DFT results

| formula | symmetry | system | functional | remark | vacuum work function [eV] |
|---|---|---|---|---|---|
| Sn₂InTe₄ (110) | I-42d | 11.1 Å thick layer | DFT-PBEsol | doubtful | 4.6 |
| Ga₂Nb₂Hf (100) | P4/mbm | 14.0 Å thick layer | DFT-PBEsol | - | 4.0 |
| SnNbTi₂ (010) | Cmcm | 9.6 Å thick layer | DFT-r2SCAN | - | 4.5 |
| InNb₆Sb (100) | Pm-3 | top layer Nb, then Nb₂In | DFT-r2SCAN | - | 3.7 |
| SnPdCoSc (112) | P4/nmm | - | DFT-PBEsol | - | 4.0 |
| Pt₇Mg₃ (100) | C2/m | 20.8 Å thick layer | DFT-PBEsol | - | 4.2 |
| SnCo (10-10) | P6₃/mmc | 6.7 Å thick layer | DFT-PBEsol | - | 4.3 |
| AuAg | P-6m2 | (11-20) surface, 8.6 Å film | r2SCAN+rVV10 | - | 4.6 |
| AuO (100) | P4₂/mmc | - | DFT-r2SCAN | - | 5.9 |
| NbGe2 | P6222 | (0001) surface | DFT-r2SCAN | - | 4.3 |
| FeNb₈ (001) | Fmmm | 13.6 Å thick layer | HSEsol | - | 4.8 |
| Nb₉Cr₄S₁₆ (001) | C2 | - | DFT-r2SCAN | - | 3.9 |
| mu-Ni₆Nb₇ (01-12) | - | top layer NbNi₂, then Nb | DFT-r2SCAN | - | 4.3 |
| Ga₄PtRu₃ (10-10) | R-3m | 6.1 Å thick layer | vdW-DF2 | - | 4.6 |
| Hf₄C₂AsS (11-20) | P-6m2 | 8.4 Å thick layer | DFT-PBEsol | - | 3.7 |
| CaYNiGa3 | I-4m2 | (001) surface, no spin | DFT-PBEsol | - | 2.6 |
| Ga₇Y₂ (021) | C2/m | - | DFT-r2SCAN | - | 3.5 |
| Sn₆Mn₆Zr (0001) | P6/mmm | top layer Sn, then 3 Mn | DFT-r2SCAN | - | 4.6 |
| G-phase Al₁₆Ni₇Ti₆ (110) | - | top layer 2 Al (out of Ti₂Al₂), then 2 Al | DFT-r2SCAN | - | 4.5 |
| MgPd2Sb | Fm-3m | (110) surface, 6.8 Å film | DFT-HSE06 | - | 4.5 |
| Sn₂Ta (010) | Fddd | top layer Sn, then Ta₂Sn₂ | DFT-r2SCAN | - | 4.1 |
| Ni₂Mg₂H₅ (110) | P4/mmm | spin polarization neglected | DFT-PBEsol | - | 4.1 |
| Ga₅Fe₁₂V₆Ge (011) | Pmmm | - | DFT-r2SCAN | - | 4.1 |
| Ga₇MgLa₂ (100) | P-4m2 | top layer LaMgGa₃, then LaGa₄ | DFT-r2SCAN | - | 3.7 |